Simulation summary

* Au3GaSn2 in I4/mmm: r2SCAN DOS(EF) (with SOC) 0.38 per eV per atom
* CdPbYb in P-62m: r2SCAN DOS(EF) (with SOC) 0.73 per eV per atom
* BaMgSn3 in I4mm: r2SCAN DOS(EF) (with SOC) 0.37 per eV per atom
* Al3CoCu2Hf3 in P-62m: r2SCAN DOS(EF) (with SOC) 0.59 per eV per atom, atomisation energy per atom including spin-orbit effects 5.07 eV atom⁻¹
* Hf3Pd2Ga4 in C2/m: r2SCAN DOS(EF) (with SOC) 0.63 per eV per atom
* MnPd12Au3 in P4/mmm: r2SCAN DOS(EF) (with SOC) 0.97 per eV per atom
* HfTiAs2Te2 in Imm2: r2SCAN DOS(EF) (with SOC) 0.11 per eV per atom
* Fe2Pd9Te in P4/mmm: r2SCAN DOS(EF) (with SOC) 0.69 per eV per atom
* Au5InLa in I-4m2: r2SCAN DOS(EF) (with SOC) 0.45 per eV per atom
* Y4AuBiSe2 in P2/m: r2SCAN+rVV10 DOS(EF) (with SOC) 0.54 per eV per atom
* BiLa4Te7 in P-4m2: r2SCAN+rVV10 DOS(EF) (with SOC) 0.19 per eV per atom
* Cr5Te6 in P-31c: r2SCAN DOS(EF) (with SOC) 0.39 per eV per atom
* Al12Au7Y2 in P-3: r2SCAN DOS(EF) (with SOC) 0.30 per eV per atom
* IrNi2Sc3 in P4/mmm: r2SCAN DOS(EF) (with SOC) 0.54 per eV per atom, atomisation energy per atom including spin-orbit effects 5.27 eV atom⁻¹
* Ag6Au in R-3m: r2SCAN DOS(EF) (with SOC) 0.26 per eV per atom
* BiInPt5 in P4/mmm: r2SCAN DOS(EF) (with SOC) 0.28 per eV per atom